Sn5La (space group Immm, #71) by r2SCAN → absorption cross section per unit volume of a small sphere in water from 400 to 700 nm 10 μm²/μm³, absorption cross section per unit volume of a small sphere in water from 700 to 1350 nm 2.9 μm²/μm³
Ni3Rh2Pt3 (space group Immm) by r2SCAN → Ni 3d electron count per atom (filled states) 8.7, mean energy of the filled nickel 3d states measured from the Fermi level -2.12 eV, Rh 4d electron count per atom (filled states) 8.2, mean energy of the filled rhodium 4d states measured from the Fermi level -2.98 eV, Pt 5d electron count per atom (filled states) 9.0, mean energy of the filled platinum 5d states measured from the Fermi level -3.75 eV